DFT results

Y2AgZnAs2O2 (No. 115) by DFT-r2SCAN -> lightness (L*) 49, CIELAB a* -7, b* coordinate in CIELAB colour space -15, C* 17
SrAg3Zn2 (Cmcm) by DFT-r2SCAN -> lightness (L*) 88, CIELAB a* -1, b* coordinate in CIELAB colour space 3, C* 3
Hf2N (dihafnium nitride) (No. 166) by DFT-r2SCAN -> lightness (L*) 76, CIELAB a* 2, b* coordinate in CIELAB colour space 7, C* 7
Ba2NiZn4 (No. 139) by DFT-r2SCAN -> lightness (L*) 70, CIELAB a* 3, b* coordinate in CIELAB colour space -7, C* 8
Sr2Mg (I4/mmm) by DFT-r2SCAN -> lightness (L*) 82, CIELAB a* 1, b* coordinate in CIELAB colour space 12, C* 12
BaSr2Zn2Ge2 (No. 166) by r2SCAN+rVV10 -> lightness (L*) 73, CIELAB a* -1, b* coordinate in CIELAB colour space 3, C* 3
Sr2Mg2Pd (No. 15) by DFT-r2SCAN -> lightness (L*) 84, CIELAB a* 0.00, b* coordinate in CIELAB colour space 10, C* 10
LaFe3Al2 (No. 191) by DFT-r2SCAN -> lightness (L*) 81, CIELAB a* -6, b* coordinate in CIELAB colour space 5, C* 8
B2 dysprosium antimonide by r2SCAN+rVV10 -> lightness (L*) 67, CIELAB a* -8, b* coordinate in CIELAB colour space -7, C* 10
AsP2 (C2/m) by r2SCAN+rVV10 -> lightness (L*) 65, CIELAB a* 1, b* coordinate in CIELAB colour space -3, C* 3
WCrSi4 (No. 123) by DFT-r2SCAN -> lightness (L*) 74, CIELAB a* -1, b* coordinate in CIELAB colour space -2, C* 3
Y3ZrIr4 (P4/mmm) by DFT-r2SCAN -> lightness (L*) 74, CIELAB a* 9, b* coordinate in CIELAB colour space 13, C* 16
CaY2In9 (No. 123) by DFT-r2SCAN -> lightness (L*) 90, CIELAB a* -1, b* coordinate in CIELAB colour space 3, C* 3
V6MoIr (No. 38) by DFT-r2SCAN -> lightness (L*) 81, CIELAB a* 2, b* coordinate in CIELAB colour space 3, C* 4
Ca2PtIn (Amm2) by DFT-r2SCAN -> lightness (L*) 75, CIELAB a* -1, b* coordinate in CIELAB colour space -2, C* 3
La2PdCu3Ge4 (No. 115) by DFT-r2SCAN -> lightness (L*) 77, CIELAB a* -3, b* coordinate in CIELAB colour space 3, C* 4
Sr2Pt4Ge3Bi (No. 115) by DFT-r2SCAN -> lightness (L*) 79, CIELAB a* -3, b* coordinate in CIELAB colour space 9, C* 9
Pt6In2H (Fm-3m) by DFT-r2SCAN -> lightness (L*) 87, CIELAB a* -2, b* coordinate in CIELAB colour space 8, C* 8
CaAg6Al4 (No. 187) by DFT-r2SCAN -> lightness (L*) 86, CIELAB a* 2, b* coordinate in CIELAB colour space 5, C* 5
La2Rh5As2 (No. 123) by DFT-r2SCAN -> lightness (L*) 78, CIELAB a* 1, b* coordinate in CIELAB colour space 7, C* 7
SrPt2InSn (P4/nmm) by DFT-r2SCAN -> lightness (L*) 82, CIELAB a* -8, b* coordinate in CIELAB colour space 12, C* 14
SrCa3Ir (No. 12) by DFT-r2SCAN -> lightness (L*) 75, CIELAB a* 5, b* coordinate in CIELAB colour space 5, C* 7
K3Ga2Sb2 (No. 71) by r2SCAN+rVV10 -> lightness (L*) 62, CIELAB a* 1, b* coordinate in CIELAB colour space -1, C* 2
La3ScSn2 (No. 71) by DFT-r2SCAN -> lightness (L*) 73, CIELAB a* 3, b* coordinate in CIELAB colour space 2, C* 4
TaV5Mo2 (No. 139) by DFT-r2SCAN -> lightness (L*) 80, CIELAB a* -1, b* coordinate in CIELAB colour space 3, C* 3
CaScIn2 (P4/mmm) by DFT-r2SCAN -> lightness (L*) 81, CIELAB a* -3, b* coordinate in CIELAB colour space 2, C* 3
ThBiSb (No. 129) by r2SCAN+rVV10 -> lightness (L*) 76, CIELAB a* -6, b* coordinate in CIELAB colour space -2, C* 6
PdPt12Zn3 (No. 123) by DFT-r2SCAN -> lightness (L*) 87, CIELAB a* 0.00, b* coordinate in CIELAB colour space 7, C* 7
MgIn2Sn5 (No. 44) by DFT-r2SCAN -> lightness (L*) 94, CIELAB a* 0.00, b* coordinate in CIELAB colour space 0.00, C* 0.00
Ti4N (No. 221) by DFT-r2SCAN -> lightness (L*) 75, CIELAB a* 6, b* coordinate in CIELAB colour space -4, C* 7
ScMnCoSi2 (No. 119) by DFT-r2SCAN -> lightness (L*) 75, CIELAB a* 1, b* coordinate in CIELAB colour space 3, C* 3
Y3Pd2In4 (No. 174) by DFT-r2SCAN -> lightness (L*) 78, CIELAB a* -2, b* coordinate in CIELAB colour space 4, C* 5